arcanite (K<sub>2</sub>SO<sub>4</sub>); vdW-DF3-opt2; isotropic shear modulus: 19.6 GPa; isotropic Young's modulus: 49.8 GPa; isotropic Poisson's ratio: 0.268; elastic constant C11: 68.7 GPa; elastic constant C12: 23.7 GPa; elastic constant C13: 22.4 GPa; vs measured: shear modulus = 17.4 GPa, Young's modulus = 44.1 GPa, Poisson's ratio = 0.27
Ti<sub>2</sub>PtZn<sub>2</sub> (I4/mmm); r2SCAN; formation energy: -0.5 eV/atom